Computed values

With DFT (PBEsol), we obtain for gamma-Nb4N3 (I4/mmm) an electronic DOS in a window of about ±0.2 eV centered on the Fermi energy of 0.403 states/eV per atom.
Calculations on TaWCu2 (Fm-3m) with DFT (PBEsol) yield an electronic DOS in a window of about ±0.2 eV centered on the Fermi energy of 1.129 states/eV per atom, a ⟨v_F⟩ of 2.947 10⁵ m/s, a polarization-averaged intraband plasma energy of 4.944 eV and a mean ρ_0 × λ over crystal directions of 6.749 10⁻¹⁶ Ω m².
Calculations on TiAgIn2 (P3m1) with TPSS yield an electronic DOS in a window of about ±0.2 eV centered on the Fermi energy of 0.757 states/eV per atom and a ⟨v_F⟩ of 2.620 10⁵ m/s.
With DFT-LDA, we obtain for B2 CoAl (Pm-3m) (biaxially strained by +2.25% in the (111) plane, cell otherwise fixed) an electronic DOS in a window of about ±0.2 eV centered on the Fermi energy of 0.475 states/eV per atom, a ⟨v_F⟩ of 3.063 10⁵ m/s, an E(ε) − E(0) of 16.85 meV atom⁻¹ and a mean in-plane normal stress in the tension-positive convention of 10.49 GPa.
Calculations on Cu with DFT (PBE) yield an electronic DOS in a window of about ±0.2 eV centered on the Fermi energy of 0.304 states/eV per atom, a ⟨v_F⟩ of 10.91 10⁵ m/s, a polarization-averaged intraband plasma energy of 8.932 eV and a mean ρ_0 × λ over crystal directions of 6.766 10⁻¹⁶ Ω m². Measurements on it find a plasma energy of 9.3 eV (bulk, Drude parameter).
With DFT (PBEsol), we obtain for CuMgAs (P4/nmm) an electronic DOS in a window of about ±0.2 eV centered on the Fermi energy of 0.346 states/eV per atom.
With DFT (PBEsol), we obtain for TaAgCuAl (P4mm) an electronic DOS in a window of about ±0.2 eV centered on the Fermi energy of 0.296 states/eV per atom, a ⟨v_F⟩ of 6.457 10⁵ m/s, a G_H of 70.30 GPa, a polycrystalline Young's modulus (Hill) of 183.4 GPa, a C11 of 266.9 GPa and a C12 of 94.16 GPa.
With DFT (PBEsol), we obtain for γ-TiAl ((001)-plane biaxial strain: +1.5%) an electronic DOS in a window of about ±0.2 eV centered on the Fermi energy of 0.912 states/eV per atom, a ⟨v_F⟩ of 3.699 10⁵ m/s, a polarization-averaged intraband plasma energy of 4.832 eV, a Drude ħω_p (ab-plane component) of 5.000 eV, a c-axis Drude plasma frequency of 4.479 eV and a mean ρ_0 × λ over crystal directions of 8.825 10⁻¹⁶ Ω m².
Calculations on CaSi2Ge2 (P-3m1) (in the CaAl2Ge2 lattice) with revPBE+D3(BJ) yield an electronic DOS in a window of about ±0.2 eV centered on the Fermi energy of 0.301 states/eV per atom.
With DFT-LDA, we obtain for TiTaCu2 (P4/mmm) (in the TiTaRu2 lattice) an electronic DOS in a window of about ±0.2 eV centered on the Fermi energy of 1.159 states/eV per atom, a ⟨v_F⟩ of 1.944 10⁵ m/s, a spin polarization near the Fermi level of -1.95 % and a largest local spin magnetic moment μ_spin of 0.125 μ_B.
With r2SCAN meta-GGA, we obtain for TaRu2Al (P4/mmm) an electronic DOS in a window of about ±0.2 eV centered on the Fermi energy of 0.090 states/eV per atom, a G_H of 143.5 GPa, a polycrystalline Young's modulus (Hill) of 362.4 GPa, a C11 of 423.8 GPa, a C12 of 174.9 GPa and a C13 of 159.6 GPa.
With DFT (PBE), we obtain for Co2Pd (P-3m1) an electronic DOS in a window of about ±0.2 eV centered on the Fermi energy of 0.827 states/eV per atom, a ⟨v_F⟩ of 3.887 10⁵ m/s, a spin polarization near the Fermi level of -59.06 % and a largest local spin magnetic moment μ_spin of 1.800 μ_B.
With PBE+rVV10L, we obtain for hcp Mg (P63/mmc) ((10-10)-plane biaxial strain: +4.5%) an electronic DOS in a window of about ±0.2 eV centered on the Fermi energy of 0.428 states/eV per atom, a ⟨v_F⟩ of 9.841 10⁵ m/s, a polarization-averaged intraband plasma energy of 7.944 eV, a mean ρ_0 × λ over crystal directions of 9.392 10⁻¹⁶ Ω m² and a mean in-plane normal stress in the tension-positive convention of 2.272 GPa.
With DFT (PBEsol), we obtain for the (100) face of VWN2 (Imm2) (7.0 Å thick film) an electronic DOS in a window of about ±0.2 eV centered on the Fermi energy of 0.522 states/eV per atom.
With r2SCAN meta-GGA, we obtain for Ta3HfC4 (Pm-3m) an electronic DOS in a window of about ±0.2 eV centered on the Fermi energy of 0.268 states/eV per atom, a G_H of 238.5 GPa, a polycrystalline Young's modulus (Hill) of 572.0 GPa, a C11 of 719.7 GPa, a C12 of 115.7 GPa and a C44 of 203.5 GPa.
Calculations on θ-TaN with r2SCAN meta-GGA yield an electronic DOS in a window of about ±0.2 eV centered on the Fermi energy of 0.027 states/eV per atom.
With DFT (PBEsol), we obtain for Pt (external pressure of 5 GPa) an electronic DOS in a window of about ±0.2 eV centered on the Fermi energy of 1.720 states/eV per atom, a ⟨v_F⟩ of 4.484 10⁵ m/s, a polarization-averaged intraband plasma energy of 9.049 eV and a mean ρ_0 × λ over crystal directions of 3.406 10⁻¹⁶ Ω m². As measured, Pt (Fm-3m) at ambient pressure has a plasma energy of 5.1 eV.
Calculations on L11 PtCu (R-3m) (external pressure of 6 GPa) with r2SCAN meta-GGA yield an electronic DOS in a window of about ±0.2 eV centered on the Fermi energy of 0.377 states/eV per atom and a ⟨v_F⟩ of 8.196 10⁵ m/s.
Calculations on ordered GaP0.5Sb0.5 (P3m1) (in the In2PSb lattice) with DFT (PBEsol) yield an electronic DOS in a window of about ±0.2 eV centered on the Fermi energy of 0.096 states/eV per atom.
With r2SCAN meta-GGA, we obtain for W3Ag (Cmmm) an electronic DOS in a window of about ±0.2 eV centered on the Fermi energy of 0.600 states/eV per atom, a ⟨v_F⟩ of 5.388 10⁵ m/s, a polarization-averaged intraband plasma energy of 6.034 eV and a mean ρ_0 × λ over crystal directions of 8.765 10⁻¹⁶ Ω m².
Calculations on alpha′-Ag3In with RPBE yield an electronic DOS in a window of about ±0.2 eV centered on the Fermi energy of 0.316 states/eV per atom and a ⟨v_F⟩ of 12.01 10⁵ m/s.
Calculations on B1 ScP (external pressure of 4 GPa) with DFT (PBEsol) yield an electronic DOS in a window of about ±0.2 eV centered on the Fermi energy of 0.132 states/eV per atom, a polarization-averaged intraband plasma energy of 3.437 eV and a mean ρ_0 × λ over crystal directions of 32.10 10⁻¹⁶ Ω m².
With r2SCAN meta-GGA, we obtain for Nb (Im-3m) (at 6 GPa) an electronic DOS in a window of about ±0.2 eV centered on the Fermi energy of 1.411 states/eV per atom and a ⟨v_F⟩ of 6.023 10⁵ m/s.
With DFT (PBEsol), we obtain for LiGa (Fd-3m) (biaxially strained by -3% in the (001) plane, cell otherwise fixed) (remark: doubtful) an electronic DOS in a window of about ±0.2 eV centered on the Fermi energy of 0.108 states/eV per atom, a polarization-averaged intraband plasma energy of 2.784 eV and a Drude ħω_p (ab-plane component) of 2.701 eV.